Simulation summary

Q: What does DFT-PBEsol give for Eu4Sn3S2Te5 (Cm, No. 8)?
A: The cell volume V (Z = 2) is 836.7 Å³.

Q: What does DFT (r2SCAN) give for Mg2InGe2 (P4/mbm, No. 127)?
A: The cell volume V is 208.7 Å³ and the number of formula units Z is 2.